Computed values

We ran DFT-PBEsol on tetragonal Ru6RhAl7 in P4/mmm and found that its mean density of states in a window of roughly ±0.4 eV centred on EF is 0.690 states/eV per atom.
When the Mg_Li defect in tetragonal LiBeP in P4/nmm is calculated with DFT-HSE06, the (+/0) thermodynamic transition level above the valence band edge is 1.75 eV and the donor ionization energy (+/0) is 0.02 eV.
When tetragonal Sc5Co4In in P4/mmm is calculated with DFT-r2SCAN, the arithmetic mean of the Voigt and Reuss shear moduli is 59.70 GPa, the aggregate Young's modulus Y (VRH) is 147.2 GPa, the elastic stiffness constant C11 is 183.9 GPa, the elastic stiffness constant C12 is 35.93 GPa, the elastic stiffness constant C13 is 60.02 GPa and the elastic stiffness constant C33 is 147.6 GPa.
We ran PET-MAD-S 1.6 (machine-learned potential) on monoclinic Hf4Ta2NbC7 in C2/m and found that its volume per atom is 11.8 Å³ per atom.
We ran DFT-r2SCAN on cubic Mo3NiPtN in P213 and found that its nitrogen 2p occupation number per atom is 4.0 and its occupied N 2p band center relative to the Fermi level is -6.36 eV.
When tetragonal Zn5Al2S8 in I-4m2 is calculated with DFT-r2SCAN, the zinc 3d occupation number per atom is 10, the mean energy of the filled zinc 3d states measured from the valence band edge is -6.19 eV, the aluminum 3p occupation number per atom is 1.6, the sulfur 3p occupation number per atom is 5.0 and the mean energy of the filled sulfur 3p states measured from the valence band edge is -2.58 eV.
When Sr6Te5Se in C2/m is calculated with r²SCAN+rVV10 shifted to the HSE06 gap, the RI (long-wavelength limit) is 2.31, the electronic dielectric constant is 5.32, the refractive index at 589 nm is 2.46, the Δn (long-wavelength limit) is 0.001, the birefringence at a wavelength of 589 nm is 0.001 and the threshold energy for direct absorption of 1 per micrometer is 3.20 eV.
When the Nb_In defect in Ti2InN MAX phase (1 in 8) is calculated with DFT-PBEsol, the energy of substitution is 0.96 eV.
When tetragonal HfCu2Si2 in I4/mmm is calculated with DFT-r2SCAN, the bulk modulus B0 is 160 GPa.
We ran DFT-r2SCAN on tetragonal VMn2Al3 in P4mm and found that its magnetic moment per atom is 0.40 μB per atom.
When monoclinic Cu5Ti5Ta4NbO25 in P21 is calculated with DFT-r2SCAN, the shear modulus G is 37 GPa and the Young's modulus is 95 GPa.
We ran DFT-PBEsol on monoclinic Fe6PtNi2 in C2/m (remark: without LO-TO splitting) and found that its top zone-centre optical mode is 289 cm^-1.